First-principles data

| compound | space group | functional | result |
|---|---|---|---|
| LiPSe₂ | Cm, #8 | PET-MAD-S 1.6 (machine-learned potential) | cell volume V (Z = 2) 164.5 Å³ |
| Pb₆Se₇Sn₂Te | Pm, #6 | DFT (PBEsol) | cell volume V 455.9 Å³; number of formula units Z 1 |